Simulation summary

With PET-OMat-S (machine-learned potential), we obtain for CdCrRh2 in P4/mmm a lowest zone-centre optic mode frequency (negative when imaginary) of 94.61 cm⁻¹.
Calculations on GdFeO3-type TbVO3 (double counting: following, kelvin: 600) with PBEsol+DMFT at 600 K, paramagnetic (remark: 4f levels left out; 4f moments left out) yield a charge gap of the paramagnetic DMFT solution of 0.9 eV, a DMFT long-time local moment along one axis in the paramagnetic state, maximum over sites of 1.92 μB and a largest DMFT instantaneous local moment m_inst along the spin quantisation axis of 2.14 μB.
Calculations on C14H13PS in P21 with r2SCAN+rVV10 yield a VB1–VB2 splitting of 0.00 eV.
Calculations on SnGeSi8 in R3m with PET-MAD-S 1.6 (machine-learned potential) yield a ΔH_f of 0.1 eV per atom.
With GGA-PBEsol, we obtain for NiCuPb2 in P-3m1 (remark: without LO-TO splitting) an ω_max(Γ) of 203 cm⁻¹.
With r²SCAN, we obtain for BaNb2O6 in Pbam a vibrational Helmholtz energy A_vib at 50 K of 63 meV/atom, a vibrational Helmholtz energy A_vib at 100 K of 61 meV/atom, a vibrational Helmholtz energy A_vib at 200 K of 51 meV/atom, a vibrational Helmholtz energy A_vib at 298 K of 32 meV/atom, a vibrational Helmholtz energy A_vib at 600 K of -61 meV/atom and a vibrational Helmholtz energy A_vib at 1000 K of -241 meV/atom.
With r²SCAN, we obtain for ZrVAl6 in P4/mmm a color coordinate L* of 79, a colour parameter a* of -4, a CIELAB yellow-blue coordinate b* of 0.00 and a CIELAB chroma C* of 4.
With r²SCAN, we obtain for SiP2O7 in P21/c (calculated at 600 K) a lattice thermal conductivity (κ_l) along [100] of 12 W m⁻¹ K⁻¹, a lattice thermal conductivity κ_l in the b direction of 7.9 W m⁻¹ K⁻¹ and a lattice thermal conductivity κ_l in the c direction of 10 W m⁻¹ K⁻¹.
With r2SCAN+rVV10, we obtain for the (102) surface of Hg2O(NO3) in P21/c a surface electron affinity E_ea calculated with a semilocal XC functional of 4.95 eV and a surface semilocal ionization energy of 6.80 eV.
Calculations on Mn 2p core-level photoemission in crednerite CuMnO2 (reference: ferromagnetic MnP, in space group 62) with r²SCAN yield a core-level shift in the initial-state approximation of -0.02 eV.
Calculations on a two-dimensional crystal of CrCl3 with HSEsol yield an EA of 4.3 eV.
With HSE, we obtain for interstitial hydrogen in LaTa3O9 in Pnma a (+/−) CTL above the VBM of 3.67 eV and a (+/−) CTL below the CBM of 0.62 eV.
Calculations on BaMo2TeO9 in P21 with r²SCAN yield an E_hull of 4 meV/atom, a cohesive energy E_c of 5.32 eV per atom, a crystallographic density D_x of 5.41 g/cc and a formation enthalpy with spin-orbit coupling of -2.149 eV per atom.
With r²SCAN, we obtain for ScAg3 in Pmmn a ΔH_f of -0.2 eV per atom.
With r²SCAN, we obtain for CaPa(PO4)2 in P-1 a net magnetic moment μ of 0.1 μ_B/atom.
With HSE, we obtain for AlVWO6 in P-31c a magnitude of the largest V magnetic moment within atomic spheres of 1.60 μB.